DFT results

orthorhombic K3(CO3)2 (Pnnm)
functional: r²SCAN
E_f: -1.72 eV per atom

orthorhombic Sr2MgSe3 (Immm)
functional: HSE06
E_f: -1.90 eV per atom

orthorhombic Hf3TaC4 (Cmmm)
functional: r²SCAN
E_f: -1.02 eV per atom

trigonal BaSn2Te3 (P-3m1), ordered P-3m1 structure with 17% unlike-atom pairs
functional: PBEsol
E_f: -0.75 eV per atom

cubic La2NiGa6 (Fm-3m)
functional: PBEsol
E_f: -0.61 eV per atom

HfInSeS (R3m)
functional: vdW-DF
remark: doubtful: it includes the strain energy of another functional's geometry
E_f: -1.17 eV per atom

tetragonal Ca4PbPo5 (I4/mmm)
functional: r2SCAN+rVV10
E_f: -1.36 eV per atom

Sc2W3O12 (R-3c)
functional: r²SCAN
E_f: -2.79 eV per atom
observed: Sc2W3O12 (Pbcn): formation enthalpy -4657 kJ/mol, or -2.839 eV/atom

Ba4Se2BrCl3 (Cm)
functional: PBEsol
E_f: -2.35 eV per atom

CaNiP2 (I-4m2)
functional: r²SCAN
E_f: -0.85 eV per atom

rhombohedral Ti2Ni3Cu3 (R32)
functional: r²SCAN
E_f: -0.26 eV per atom

orthorhombic V2NiPd3 (Pmm2)
functional: r²SCAN
E_f: -0.26 eV per atom

orthorhombic Pd2PtAg (Pmmm)
functional: rev-vdW-DF2
E_f: -0.01 eV per atom

triclinic Cs31Ti8O31 (P1)
functional: r2SCAN+U
E_f: -2.18 eV per atom

orthorhombic Al5Sb3Se3 (Pmm2)
functional: r2SCAN+SOC
E_f: -0.56 eV per atom

monoclinic ordered NbAs0.5P0.5 (Pc)
functional: PBEsol
E_f: -0.92 eV per atom

monoclinic In2Ga2PAs3 (Cc), ordered P1 structure with 58% unlike-atom pairs
functional: LDA
remark: doubtful: it includes the strain energy of another functional's geometry
E_f: -0.25 eV per atom

hexagonal Mn4GeC2As (P-6m2)
functional: MACE-MPA-0 (machine-learned potential)
E_f: -0.11 eV per atom

tetragonal TiIr4In3 (I4/mmm)
functional: MACE-MPA-0 (machine-learned potential)
E_f: -0.30 eV per atom

orthorhombic SrIrIn (Pnma)
functional: TM
remark: doubtful: it includes the strain energy of another functional's geometry
E_f: -0.28 eV per atom

orthorhombic B3As2N (Cmc21)
functional: r²SCAN
E_f: -0.15 eV per atom

Cu2CdGeTe2Se2 (I-42m), randomly substituted solid solution
functional: r2SCAN+rVV10
E_f: -0.29 eV per atom

orthorhombic GeTe2 (Pbcn)
functional: N12
E_f: 0.05 eV per atom

orthorhombic K3In3Bi2 (Cmcm)
functional: r²SCAN
E_f: -0.32 eV per atom